Task: estimate the PBE result for Sn₂NiPdAg₄ (P4̄m2, #115).
Answer: cell volume 144.5 Å³ and number of formula units Z 1

Task: estimate the r²SCAN result for BaYAgSeS2 (P21/m).
Answer: cell volume 312.2 Å³, number of formula units Z 2 and volume per atom 26.02 Å³

Q: What does r²SCAN give for CuY₃SiS₇ (P6₃, #173)?
A: The cell volume is 482.9 Å³, the number of formula units Z is 2 and the volume per atom is 20.12 Å³.

Q: What does GFN1-xTB (tight binding) give for TiO2 (P6222)?
A: The cell volume (9 atoms) is 153.2 Å³.

Q: What does r²SCAN give for Zn₂BeTe₃ (Cmc2₁, #36)?
A: The cell volume (24 atoms) is 634.4 Å³ and the volume per atom is 26.43 Å³.

Q: What does PET-OMat-S (machine-learned potential) give for Al₂AgAu₂Mg (P3̄m1, #164)?
A: The cell volume (Z = 1) is 103.0 Å³.

Task: estimate the r²SCAN+rVV10 result for Zn₂LiKAs₂ (P3̄m1, #164).
Answer: cell volume (6 atoms) 123.6 Å³ and volume per atom 20.60 Å³

Q: What does HSE06 give for hexagonal GaP?
A: The cell volume is 81.31 Å³ and the number of atoms in the cell is 4.

Task: estimate the r²SCAN result for In₃AlSi₂S₂ (C2, #5).
Answer: cell volume 411.2 Å³ and number of formula units Z 2

Q: What does r²SCAN+rVV10 give for Cd₂P₂O₇ (C2/m, #12)?
A: The cell volume (22 atoms) is 271.5 Å³.

Q: What does PET-OMAD-S (machine-learned potential) give for SiGe₃ (P3m1, #156)?
A: The cell volume is 176.0 Å³, the number of atoms in the cell is 8 and the volume per atom is 22.00 Å³.

Task: estimate the MACE-MPA-0 (machine-learned potential) result for Al₅NiPt₂Ru₂ (P4mm, #99).
Answer: cell volume 136.7 Å³ and number of atoms in the cell 10

Q: What does MACE-MPA-0 (machine-learned potential) give for MnP-type VS?
A: The cell volume (8 atoms) is 106.4 Å³ and the volume per atom is 13.30 Å³.

Q: What does r²SCAN give for orthorhombic Pt₃Si?
A: The cell volume (16 atoms) is 237.3 Å³.

Q: What does Stillinger-Weber (force field) give for Cd3HgZnSe5 (Cm)?
A: The cell volume is 534.2 Å³, the number of formula units Z is 2 and the volume per atom is 26.71 Å³.

Task: estimate the PBEsol result for Sr₂Ra₄Se₃S₃ (C2, #5).
Answer: cell volume 810.1 Å³ and number of atoms in the cell 24